First-principles data

Q: What does r2SCAN+rVV10 give for Ir2P(100) on top of Mo3B2(100)?
A: The work of separation (WoS) is 5.87 J/m², the shortest interfacial contact distance is 2.10 Å and the contact potential difference V_CPD is 0.600 eV.

Q: What does r2SCAN+rVV10 give for I4/mmm MoSi2(101) on Pbcn W2C(101)?
A: The work of separation (WoS) is 3.84 J/m², the shortest interfacial contact distance is 1.97 Å and the contact potential difference V_CPD is 0.56 eV.

Q: What does r2SCAN+rVV10 give for Ca2Sn(001) on top of RbSmSe2(11-20)?
A: The work of separation (WoS) is 0.743 J/m², the shortest interfacial contact distance is 2.85 Å and the interface dipole potential is 0.455 eV.

Q: What does r2SCAN+rVV10 give for LaRhO3(001) on top of hexagonal Si3N4(10-10)?
A: The work of separation (WoS) is 2.21 J/m², the shortest interfacial contact distance is 1.42 Å and the interface dipole potential is -1.54 eV.

Task: estimate the r2SCAN+rVV10 result for Sn(100) on top of Pd3Sn(110), fit 4.
Answer: work of separation (WoS) 2.71 J/m², shortest interfacial contact distance 2.63 Å and contact potential difference V_CPD -0.169 eV

Q: What does r2SCAN+rVV10 give for Fm-3m HfB12(100) on Pna21 ZnSiN2(010) (remark: this method failed a lab check: work of separation)?
A: The work of separation (WoS) is 3.63 J/m².

Q: What does r2SCAN+rVV10 give for P-3m1 SrMg2Bi2(0001) on P63/mmc Al5C3N(0001)?
A: The work of separation (WoS) is 0.640 J/m², the shortest interfacial contact distance is 2.39 Å and the interface dipole potential is 0.763 eV.

Q: What does r2SCAN+rVV10 give for Au(111) on top of Bi2Sn2O7(110) (remark: this method failed a lab check: work of separation)?
A: The work of separation (WoS) is 0.620 J/m².

Task: estimate the r2SCAN+rVV10 result for BeS(110) on top of ZnO(10-10).
Answer: work of separation (WoS) 0.97 J/m², shortest interfacial contact distance 1.53 Å and interface dipole potential 0.54 eV

Q: What does r2SCAN+rVV10 give for P-4m2 AlInP2(112) [zincblende (110)] on Fd-3m MgAl2O4(110)?
A: The work of separation (WoS) is 1.45 J/m², the shortest interfacial contact distance is 1.80 Å and the interface dipole potential is 1.16 eV.

Task: estimate the r2SCAN+rVV10 result for SrCaSn(101) on top of Cu2MgSiS4(110).
Answer: work of separation (WoS) 0.87 J/m², shortest interfacial contact distance 2.56 Å and interface dipole potential -0.58 eV

Task: estimate the r2SCAN+rVV10 result for MgO(110) covered by Pb(001) (remark: this method failed a lab check: a work of adhesion's change between two substrates).
Answer: interfacial cleavage energy 0.78 J/m², metal–substrate work of adhesion W_a (not exceeding 2σ_metal) 0.78 J/m² and equilibrium contact angle 47 deg
In experiments on Pb on MgO, the work of adhesion is 0.57 J/m² ((100) face, solid metal particles, ultrahigh vacuum, adsorption calorimetry).